Calculated properties

PET-MAD, harmonic, on a structure that the potential relaxed and DFT didn't run on InGe3N5 [Pm] finished: MLIP ratio of the top to the bottom of the first phonon gap (1 if gapless) = 1.05, zero-point vibrational energy (ZPVE) from a machine-learning interatomic potential = 81.0 meV per atom, vibrational entropy at 298 K from a machine-learning potential = 150.3 J/(mol K)
PET-MAD, harmonic, on a structure that the potential relaxed and DFT didn't run on monoclinic IrV2O7 [C2/c] finished: MLIP ratio of the top to the bottom of the first phonon gap (1 if gapless) = 1.11, zero-point vibrational energy (ZPVE) from a machine-learning interatomic potential = 74.4 meV per atom, vibrational entropy at 298 K from a machine-learning potential = 162 J/(mol K)
PET-OMat, harmonic, on a structure that the potential relaxed and DFT didn't run on monoclinic CuRuO3 [P2/m] finished: MLIP ratio of the top to the bottom of the first phonon gap (1 if gapless) = 1, zero-point vibrational energy (ZPVE) from a machine-learning interatomic potential = 66.7 meV per atom, vibrational entropy at 298 K from a machine-learning potential = 92.5 J/(mol K)
a learned potential, harmonic, on a structure that the potential relaxed and DFT didn't run on tetragonal Y2Ge2O7 finished: MLIP ratio of the top to the bottom of the first phonon gap (1 if gapless) = 1.22, zero-point vibrational energy (ZPVE) from a machine-learning interatomic potential = 72.7 meV per atom, vibrational entropy at 298 K from a machine-learning potential = 204 J/(mol K)
PET-MAD, harmonic, on a structure that the potential relaxed and DFT didn't run on BaLaNbO5 [P-1] finished: MLIP ratio of the top to the bottom of the first phonon gap (1 if gapless) = 1.02, zero-point vibrational energy (ZPVE) from a machine-learning interatomic potential = 53.6 meV per atom, vibrational entropy at 298 K from a machine-learning potential = 203.2 J/(mol K)
a learned potential, harmonic, on a structure that the potential relaxed and DFT didn't run on monoclinic Bi(IO3)(SO4) [P21/c] finished: MLIP ratio of the top to the bottom of the first phonon gap (1 if gapless) = 1.11, zero-point vibrational energy (ZPVE) from a machine-learning interatomic potential = 79.7 meV per atom, vibrational entropy at 298 K from a machine-learning potential = 214 J/(mol K)
PET-MAD, harmonic, on a structure that the potential relaxed and DFT didn't run on orthorhombic ScRu3Ge [Pnma] finished: MLIP ratio of the top to the bottom of the first phonon gap (1 if gapless) = 1, zero-point vibrational energy (ZPVE) from a machine-learning interatomic potential = 34.2 meV per atom, vibrational entropy at 298 K from a machine-learning potential = 151.0 J/(mol K)
a learned potential, harmonic, on a structure that the potential relaxed and DFT didn't run on anatase TiO2 [I41/amd] finished: MLIP ratio of the top to the bottom of the first phonon gap (1 if gapless) = 1, zero-point vibrational energy (ZPVE) from a machine-learning interatomic potential = 74.1 meV per atom, vibrational entropy at 298 K from a machine-learning potential = 49.8 J/(mol K); vs observed: standard entropy = 50 J/(mol K) (anatase, 298.15 K)